{"formula": "monoclinic dinitrogen tetroxide", "xc": "r2SCAN+D4", "cell volume [Å³]": 152.4, "number of formula units Z": 2}
{"formula": "hexagonal gallium ferrite (FeGaO3)", "sg": "P63/mmc, #194", "xc": "DFT-r2SCAN", "cell volume [Å³]": 104.7, "number of atoms in the cell": 10}
{"formula": "trigonal Br6CsPbSb", "sg": "P312, #149", "xc": "MACE-MPA-0 (machine-learned potential)", "cell volume (Z = 1) [Å³]": 424.2}
{"formula": "trigonal Cs2GeO8V2", "sg": "P-3, #147", "xc": "r2SCAN+rVV10", "cell volume (13 atoms) [Å³]": 232.3}
{"formula": "monoclinic Re4Si7", "sg": "Cm, #8", "xc": "r2SCAN+D4", "cell volume (Z = 4) [Å³]": 597.1, "volume per atom [Å³]": 13.57}
{"formula": "triclinic OSe3Te", "sg": "P1, #1", "xc": "r2SCAN+D3(BJ)-ATM", "cell volume (Z = 2) [Å³]": 260.8}
{"formula": "tetragonal ordered ZrSe0.25S0.75", "sg": "I4mm, #107", "xc": "DFT-HSE06", "cell volume (16 atoms) [Å³]": 294.4}
{"formula": "BiMg2Se3F", "sg": "Pc", "xc": "r2SCAN+rVV10", "cell volume [Å³]": 1235, "number of atoms in the cell": 56}
{"formula": "monoclinic barium azide (Ba(N3)2)", "sg": "C2/m, #12", "xc": "DFT-HSE06", "cell volume (Z = 2) [Å³]": 254.2}
{"formula": "tetragonal Al2CGe2Y2", "sg": "I4/mmm, #139", "xc": "DFT-r2SCAN", "cell volume (Z = 2) [Å³]": 253.1}
{"formula": "tetragonal AgBa2O4", "sg": "I4/mmm, #139", "xc": "vdW-DF3-opt2", "cell volume [Å³]": 227.7, "number of formula units Z": 2}
{"formula": "NaInGeSiAs4", "sg": "I-4", "xc": "r2SCAN+rVV10", "cell volume [Å³]": 399.5, "number of formula units Z": 2, "volume per atom [Å³]": 24.97}
{"formula": "antiperovskite CCo3Zn", "xc": "DFT-PBEsol", "cell volume [Å³]": 50.00, "number of formula units Z": 1}
{"formula": "LiGe3SbTe5", "sg": "R3m", "xc": "r2SCAN+rVV10", "cell volume (hexagonal axes, 30 atoms) [Å³]": 820.5, "volume per atom [Å³]": 27.35}
{"formula": "monoclinic Ge7S2Se5", "sg": "C2/m, #12", "xc": "PET-MAD-S 1.6 (machine-learned potential)", "cell volume [Å³]": 613.3, "number of formula units Z": 2}
{"formula": "CuAu-ordered Ga2PAs", "sg": "P-4m2", "xc": "DFT-PBEsol", "cell volume [Å³]": 87.13, "number of formula units Z": 1, "volume per atom [Å³]": 21.78}